Ga3AuSc2 (P3m1, No. 156)
functional: PET-MAD-S 1.6 (machine-learned potential)
volume of the unit cell: 109.8 Å³
number of atoms in the cell: 6

CdSr2PAs (Cmc21, No. 36)
functional: r²SCAN
unit-cell volume: 563.0 Å³
number of formula units Z: 4

Nb6MoCo (I4/mmm)
functional: r²SCAN
volume of the conventional unit cell: 269.9 Å³
number of formula units Z: 2
volume per atom: 16.87 Å³

CuGaO2 (C2/m, No. 12)
functional: SCAN+rVV10
cell volume (Z = 2): 86.78 Å³
volume per atom: 10.85 Å³

NbTaZn4N6 (C2, No. 5)
functional: PET-OMat-S (machine-learned potential)
volume of the conventional unit cell: 307.3 Å³
number of atoms in the cell: 24

CuPtO4 (P21/c)
functional: r2SCAN+U
cell volume V: 123.6 Å³
number of atoms in the cell: 12

Bi4Y5La3As2Te2 (Cm, No. 8)
functional: MACE-MPA-0 (machine-learned potential)
volume of the conventional unit cell (32 atoms): 997.1 Å³

YbAu3B2 (P6/mmm)
functional: GGA-PBEsol
volume of the unit cell (Z = 1): 89.98 Å³

YN2 (C2/c)
functional: HISS+SOC
remark: doubtful: it relaxed to a cell whose proportions differ from the given one's by over 8%
unit cell volume (Z = 4): 153.6 Å³
volume per atom: 12.80 Å³

ThNa2P2 (P-3m1, No. 164)
functional: r2SCAN+rVV10
volume of the unit cell: 121.5 Å³
number of atoms in the cell: 5

InBiS3 (P21/m, No. 11)
functional: GGA-PBEsol
volume of the conventional unit cell (Z = 2): 249.0 Å³

NaLiN2O6 (R-3)
functional: GGA-PBEsol
unit cell volume (hexagonal axes, 30 atoms): 324.0 Å³

Cu3TaS4 (P-43m)
functional: GGA-PBEsol
volume of the unit cell (Z = 1): 145.4 Å³
volume per atom: 18.17 Å³

SiH3Br (Cmc21)
functional: MACE-MPA-0+D3(BJ) (machine-learned potential)
volume of the conventional unit cell: 342.6 Å³
number of atoms in the cell: 20
volume per atom: 17.13 Å³

Ir5Mo (C2/m, No. 12)
functional: GGA-PBEsol
cell volume V: 170.3 Å³
number of formula units Z: 2

Ta4Se7S (Cm, No. 8)
functional: rVV10
unit-cell volume: 543.2 Å³
number of formula units Z: 2